First-principles data

According to PET-MAD-S 1.6 (machine-learned potential), monoclinic KSc2AgSe4 (P2/m, No. 10) has a cell volume (8 atoms) of 193.9 Å³. According to r²SCAN+rVV10, rhombohedral K4AgI2Cl (R-3m, No. 166) has a cell volume (hexagonal axes, 24 atoms) of 929.8 Å³. According to r²SCAN+rVV10, orthorhombic Ca3Pd2Bi3 (Cmcm, No. 63) has a cell volume (32 atoms) of 830.4 Å³. According to r²SCAN, tetragonal CaNiSn (P4/nmm, No. 129) has a cell volume of 134.3 Å³ and a number of atoms in the cell of 6. At the HISS level, hexagonal Co6HfGe4 (P-6m2, No. 187) shows a cell volume (11 atoms) of 134.4 Å³ and a volume per atom of 12.22 Å³. At the r²SCAN+SOC level, orthorhombic ZrTa3Ga2 (Fmm2, No. 42) shows a cell volume (24 atoms) of 419.2 Å³ and a volume per atom of 17.47 Å³. At the PBE level, orthorhombic Mg6SiSnGe (Imm2, No. 44) shows a cell volume of 417.4 Å³, a number of atoms in the cell of 18 and a volume per atom of 23.19 Å³. According to HSE06, monoclinic Cu2SiS3 has a cell volume (Z = 4) of 427.9 Å³. According to CHGNet 0.3.0 (machine-learned potential), rhombohedral Li2VNbO6 (R3, No. 146) has a cell volume (hexagonal axes) of 313.8 Å³, a number of formula units Z of 3 and a volume per atom of 10.46 Å³. According to PET-OMAD-S+D3(BJ) (machine-learned potential), In2SSe2 (Cm) has a cell volume (20 atoms) of 465.8 Å³. According to r²SCAN+rVV10, monoclinic NpSnBr6 (C2/m, No. 12) has a cell volume (16 atoms) of 556.5 Å³. According to r²SCAN, SmTl (P4/mmm) has a cell volume of 56.22 Å³, a number of atoms in the cell of 2 and a volume per atom of 28.11 Å³. At the r²SCAN level, rhombohedral InScB2S6 (R-3, No. 148) shows a cell volume (hexagonal axes, Z = 3) of 582.9 Å³. According to r²SCAN+rVV10, monoclinic CuAsO4 (C2/m, No. 12) has a cell volume of 139.8 Å³, a number of formula units Z of 2 and a volume per atom of 11.65 Å³. At the r²SCAN+rVV10 level, cubic Zr8C4N3 (P4332, No. 212) shows a cell volume of 807.6 Å³ and a number of atoms in the cell of 60. According to r²SCAN, Ca6Ga2O (P21/c) has a cell volume (18 atoms) of 475.4 Å³.